First-principles data

| Formula | Symmetry | observed | Theory | Theoretical E_gap [eV] |
|---|---|---|---|---|
| MgO | P63/mmc, no. 194 | MgO (rock-salt, Fm-3m): band gap 8.0 eV (approximate value) | DD-RSH-CAM | 8.26 |
| Mg4AuAg2 | R-3m, no. 166 | - | rev-vdW-DF2 | 0.00 |
| K2Zn2Mo3O12 | P21/c, no. 14 | - | HSE06 | 5.06 |
| InAl5Sb6 | R3, no. 146 | - | HSE06 | 1.45 |
| RbAuH3 | I4/mmm | - | HSE06 | 3.14 |
| Sr2NiCu3Si2 | P3m1 | - | HSE06 | 0.00 |
| Na2Tl3Br5 | C2/m, no. 12 | - | r2SCAN | 2.93 |
| LiCa2AlSi2 | Ibam, no. 72 | - | HSE06 | 0.00 |